r²SCAN+SOC gives SrIn2N2 [P63/mmc] (remark: The undoped crystal's own electrons and holes change the coefficient by 10 μV/K or more up to 10¹⁹ per cm³ at 900 K, and the second set's often at heavier doping and lower temperature too. Those values hang on the gap, and on giving electrons and holes the same relaxation time. r2SCAN usually makes a gap too narrow. HSE06 gives these bands a gap of 1.12 eV) a σ_a/τ (undoped, 600 K) of 0.0069 ×10¹⁸ per Ω m s, a σ_a/τ (undoped, 900 K) of 0.092 ×10¹⁸ per Ω m s, an undoped electrical conductivity over relaxation time along the c axis at 600 K of 0.018 ×10¹⁸ per Ω m s and an undoped electrical conductivity over relaxation time along the c axis at 900 K of 0.22 ×10¹⁸ per Ω m s.
HSE06+SOC predicts that Ca3AsN [Pnma] has a σ_a/τ (undoped, 900 K) of 0.00017 ×10¹⁸ per Ω m s, a b-axis electrical conductivity per relaxation time σ/τ of the undoped material at 900 K of 0.00017 ×10¹⁸ per Ω m s and an undoped electrical conductivity over relaxation time along the c axis at 900 K of 0.00016 ×10¹⁸ per Ω m s.
HSE06+SOC predicts that Cu2MgSe3SiTe [Cm] has a relaxation-time-normalized electrical conductivity of the undoped crystal along its most conductive axis at 900 K of 0.00015 ×10¹⁸ per Ω m s, a second-largest eigenvalue of the σ/τ tensor at zero doping and 900 K of 0.00011 ×10¹⁸ per Ω m s and a σ_3/τ (undoped, 900 K) of 8.4e-05 ×10¹⁸ per Ω m s.
HSE06+SOC predicts that BaScSe2F [P4/mmm] has an intrinsic electrical conductivity divided by the relaxation time at 900 K of 6.3e-05 ×10¹⁸ per Ω m s.